Calculated properties

1. YInP2O8 (I-4m2, #119): r2SCAN E_f -2.75 eV/atom
2. HfMg6S8 (Fm-3m, #225): r2SCAN compression modulus 68 GPa
3. Zr4MnIr3 (I4/mmm): r2SCAN mean Mn spin magnetic moment including the spin polarization it induces 3.12 μB
4. Ca2MgRuO6 (P21/c), at 600 K: r2SCAN third-order anharmonic force in classically sampled thermal configurations as a percent of the harmonic force 23, percent 4-phonon contribution to τ⁻¹ of heat-carrying phonons 13, wave-like tunneling share of κ_L in percent 24
5. Ru2Zr (P63/mmc, #194), (10-11)-oriented surface: r2SCAN WF 3.70 eV
6. Cu6TaNbS8 (P-4m2), (001) surface: r2SCAN surface energy γ 0.50 J/m²
7. PdPt4Ru (P4/mmm, #123): HSE06 electronic DOS in a window of about ±0.2 eV centered on the Fermi energy 0.960 states/eV per atom
8. Sn3Rh4Sc (I4/mmm, #139): r2SCAN imaginary dielectric function ε_2 (interband only) at 3 eV 14, imaginary dielectric function ε_2 (interband only) at 5 eV 11
9. Ga4NP2As (Cm), (010) surface, 7.4 Å film: HSE06 calculated direct band gap 2.298 eV
10. InHfSe2 (R3m, #160), (11-20)-oriented surface, 7.2 Å film: LDA electronic DOS in a window of about ±0.2 eV centered on the Fermi energy 0.483 states/eV per atom
11. Ga2Ag2Sr (I4/mmm, #139): r2SCAN elastic constant C11 107 GPa, elastic constant C12 19.7 GPa, elastic constant C13 57.0 GPa, elastic constant C33 79.3 GPa, elastic constant C44 23.4 GPa, elastic constant C66 13.8 GPa
12. spinel In2MgO4 (Fd-3m, #227): r2SCAN shortest Mg–O distance 2.03 Å, shortest In–O distance 2.18 Å
13. CrAuF6 (R-3, #148): r2SCAN+U F_vib including zero-point energy at 50 K 53 meV atom⁻¹, F_vib including zero-point energy at 100 K 50 meV atom⁻¹, F_vib including zero-point energy at 200 K 39 meV atom⁻¹, F_vib including zero-point energy at 298 K 18 meV atom⁻¹, F_vib including zero-point energy at 600 K -83 meV atom⁻¹, F_vib including zero-point energy at 1000 K -275 meV atom⁻¹
14. In2BaO4 (P21/c, #14), N_O, site 4e at 0.46 0.6 0.19: r2SCAN with HSE06 band edges number of unpaired spins in charge state +1 0.00, number of unpaired spins in charge state 0 1, number of unpaired spins in charge state -1 0.00
15. MgRb2BrCl3 (Immm, #71): r2SCAN+rVV10 shifted to the HSE06 gap refractive index n_a at 589 nm 1.65, refractive index n_b at 589 nm 1.67, index of refraction for c-polarized light (589 nm) 1.66
16. HfMg3Sc4 (P4/mmm, #123): r2SCAN imaginary dielectric function ε_2 (interband only) at 3 eV 9.6, imaginary dielectric function ε_2 (interband only) at 5 eV 6.2